DFT results

Formula	Space group	Theory	Remark	Result
Mn2WAl	Fm-3m, No. 225	r2SCAN+SOC	-	orbital moment per Mn atom (M ∥ a) 0.019 μB; orbital moment per W atom (M ∥ a) -0.029 μB
NaCrTiO4	Imma, No. 74	r2SCAN+SOC	-	orbital moment per Cr atom (M ∥ a) -0.026 μB; orbital magnetic moment of chromium with spins along the b axis -0.023 μB
MnVO4	C2/m, No. 12	r2SCAN+SOC	-	orbital contribution to the Mn magnetic moment with spins oriented along [0.20 0 1] -0.023 μB; orbital contribution to the V magnetic moment with spins oriented along [0.20 0 1] -0.002 μB; orbital magnetic moment of vanadium with spins along the b axis -0.002 μB
LaFeNi3Cu	P-6m2, No. 187	r2SCAN+SOC	-	local orbital moment on Ni for spin quantisation along the c axis 0.029 μB; orbital moment per Ni atom (M ∥ a) 0.034 μB
CoPd2Au	R-3m, No. 166	r2SCAN+SOC	-	local orbital moment on Co for spin quantisation along the c axis 0.115 μB; local orbital moment on Pd for spin quantisation along the c axis 0.023 μB; orbital moment per Co atom (M ∥ a) 0.085 μB
CoPt2	P-3m1, No. 164	r2SCAN+SOC	-	local orbital moment on Co for spin quantisation along the c axis 0.098 μB
Fe2RhIr	P4/mmm, No. 123	r2SCAN+SOC	-	local orbital moment on Fe for spin quantisation along the c axis 0.066 μB; Fe orbital moment for magnetization along [1 −1 0] 0.068 μB
ScMnNi	Imma, No. 74	r2SCAN+SOC	-	orbital moment per Sc atom (M ∥ a) -0.004 μB; orbital moment per Ni atom (M ∥ a) 0.027 μB; orbital magnetic moment of scandium with spins along the b axis -0.003 μB; orbital magnetic moment of nickel with spins along the b axis 0.030 μB
BaPdPtO6	P312	r2SCAN+SOC	may be wrong, to judge by measurements	local orbital moment on Pd for spin quantisation along the c axis 0.045 μB; local orbital moment on Pt for spin quantisation along the c axis 0.061 μB; local orbital moment on O for spin quantisation along the c axis 0.013 μB; Pd orbital moment for magnetization along [1 −1 0] 0.032 μB; Pt orbital moment for magnetization along [1 −1 0] 0.102 μB; O orbital moment for magnetization along [1 −1 0] 0.017 μB
Ti4CoPd3	P4/mmm, No. 123	r2SCAN+SOC	-	local orbital moment on Co for spin quantisation along the c axis 0.039 μB; orbital moment per Co atom (M ∥ a) 0.037 μB
C10H6CuN4NiS4	P42/mmc, No. 131	r2SCAN+SOC	-	local orbital moment on Cu for spin quantisation along the c axis 0.063 μB; orbital moment per Cu atom (M ∥ a) 0.020 μB
L21 Cu2MnAl	-	r2SCAN+SOC	-	orbital moment per Cu atom (M ∥ a) 0.004 μB